Computed values

compound & space group & functional & remark & result \\
\hline
Ti4Si3GeS4 & I-42m, tetragonal & DFT-PBEsol & - & unit-cell volume 351.2 Å³; number of formula units Z 2 \\
alpha-zirconium monosilicide & Pnma, orthorhombic & DFT (LDA) & - & unit-cell volume 135.6 Å³; number of formula units Z 4 \\
Ba2SrTi3O9 (barium strontium titanium oxide) & Cm, monoclinic & rigid-ion Morse (force field) & doubtful & unit-cell volume (30 atoms) 377.2 Å³; volume per atom 12.57 Å³ \\
PtS-type platinum monoxide & - & r2SCAN+rVV10 & - & unit-cell volume 51.08 Å³; number of atoms in the cell 4; volume per atom 12.77 Å³ \\
Au3Cu5 & Cmmm & EAM (force field) & - & unit-cell volume 222.0 Å³; number of atoms in the cell 16; volume per atom 13.88 Å³ \\
TiRhSn intermetallic & P6_3/mmc, hexagonal & DFT-HSE06 & - & unit-cell volume 99.15 Å³; number of formula units Z 2 \\
GaNbMoO7 (gallium niobium molybdenum oxide) & P-1, triclinic & r2SCAN+rVV10 & - & unit-cell volume (40 atoms) 456.0 Å³ \\
delafossite cuprous ferrite & R-3m, rhombohedral & r2SCAN+U & - & unit-cell volume (hexagonal axes) 137.5 Å³; number of formula units Z 3; volume per atom 11.46 Å³ \\